DFT results

HSE06 gives rhombohedral Ni₄ZnO₈ (R-3m) a computed bandgap of 1.48 eV.

r²SCAN+rVV10 gives tetragonal K₂SeI₆ (I4/m) an electric field gradient (EFG) Vzz at potassium nuclei of -0.66 ×10²¹ V/m², an EFG asymmetry parameter η at the K site of 0.00, a magnitude of the K quadrupole coupling constant of 0.967 MHz, a highest pure quadrupole resonance frequency of potassium of 0.484 MHz, an electric field gradient (EFG) Vzz at selenium nuclei of 3.52 ×10²¹ V/m² and an EFG asymmetry parameter η at the Se site of 0.00.

r2SCAN predicts that a (100)-oriented surface of orthorhombic Fe₄Mn (Fmmm) has an E_surf of 1.99 J m-2.

r2SCAN predicts that orthorhombic AgPd₂Ca₂ (Immm) (remark: without LO-TO splitting) has a highest Γ-point phonon frequency of 216 cm-1.

r²SCAN+U+rVV10 predicts that tetragonal VBi₂O₄ (I4/mmm) has a net magnetic moment μ of 0.00 μ_B/atom.

r2SCAN predicts that La3CuSiSe7 (P63) has a 1D RMS atomic displacement (Si, 0 K) of 4.8 pm, a 1D RMS atomic displacement (Si, 300 K) of 8.8 pm, a 1D RMS atomic displacement (Cu, 0 K) of 5.1 pm, a 1D RMS atomic displacement (Cu, 300 K) of 11.8 pm, a 1D RMS atomic displacement (Se, 0 K) of 4.3 pm and a 1D RMS atomic displacement (Se, 300 K) of 9.3 pm.

r²SCAN+SOC gives the (010) surface of Y4CuIn (P21/m) (7.0 Å film) a density of electronic states g(E) within roughly 0.2 eV on either side of the Fermi level of 1.113 states/eV per atom.

r2SCAN gives tetragonal AuRh₅Mg₂B₂ (P4/mbm) an ε2 at 3 eV excluding the intraband (Drude) term of 12 and an ε2 at 5 eV excluding the intraband (Drude) term of 6.2.

PBEsol gives tetragonal Bi₂SnZn (I-42d) (under uniaxial strain of -0.75% in the [001] direction) a lowest Γ-point phonon frequency excluding acoustic modes (imaginary reported as negative) of 24.33 cm-1.

r2SCAN gives tetragonal PtZrHf₂ (P4/mmm) a Hf-5d N(EF) per eV per Hf atom of 0.89, a Zr-4d N(EF) per eV per Zr atom of 0.66 and a Pt-5d N(EF) per eV per Pt atom of 0.19.

r²SCAN+U+rVV10 gives a (110)-oriented surface of tetragonal CoCs₃Br₅ (I4/mcm) (outermost layer Cs₂Br₂, subsurface Cs and, on the other side, outermost layer Cs, subsurface 2 Br) a surface energy γ̄ (mean of top and bottom surfaces) of 0.25 J m-2, an energy of occupied surface states above the valence band maximum of 0.31 eV and an isotropic part of the mean tensile surface stress of 0.1 N/m.

r2SCAN predicts that tetragonal FeMnVTi (P4mm) has a nearest-neighbour bond length d(V–Fe) of 2.54 angstrom, a nearest-neighbour bond length d(V–Mn) of 2.56 angstrom and a nearest-neighbour bond length d(Ti–Fe) of 2.62 angstrom.

r²SCAN+rVV10 gives orthorhombic BiCs₂Te₃ (Cmcm) a normalized first moment of the occupied Te 5s projected density of states about EF of -10.88 eV, a n(Te 5p) per atom summed over filled states of 4.7 and a normalized first moment of the occupied Te 5p projected density of states about EF of -2.32 eV.

r2SCAN gives tetragonal AlPd₄La₂Ge₃ (P-4m2) a G of 38.2 GPa, a Young's modulus of 103 GPa, a Poisson's ratio of 0.35, a density of 8.10 g/cc, a bulk modulus −V(∂P/∂V) of 116 GPa and an A^U of 0.74.

r2SCAN predicts that Au2ZrSn (I4/mmm) has a CIELAB lightness L* of 83, a color coordinate a* of -2, a yellowness (b*) of 3 and a C*ab of 3.

PET-OMat-S (machine-learned potential) predicts that cubic GaYb (Pm-3m) has a modulus of rigidity (Hill average) of 22.66 GPa, a Young's modulus (Voigt–Reuss–Hill average) of 60.84 GPa, an elastic constant C11 of 73.83 GPa, an elastic constant C12 of 59.42 GPa, an elastic constant C44 of 46.40 GPa and a νH of 0.342.